Calculated properties

Ni8PdS8 (Fm-3m) | PBEsol+DMFT at 600 K with a fixed double counting | spectral weight on magnetic ions normalised to the total at the poorer edge of the DMFT energy gap, assigned 0 if there is no gap or a broad band sets it: 0.00 % | electronic heat capacity coefficient by DMFT: 51.7 mJ/(mol K²)
Ca6YTe8 (Fm-3m, cubic) | r²SCAN+rVV10 | formation energy relative to the convex hull: 65 meV per atom | cohesive energy per atom: 4.27 eV per atom | electronic DOS g(EF): 0.40 per eV per atom | band value of the electronic specific heat coefficient: 14.1 mJ/(mol K²) | density ρ: 4.47 g/cm^3 | formation energy per atom including spin-orbit coupling: -1.759 eV per atom